DFT results

AlSiCN [P3m1, No. 156] was studied in r²SCAN, where its volume of the unit cell equals 41.54 Å³ and its number of formula units Z equals 1.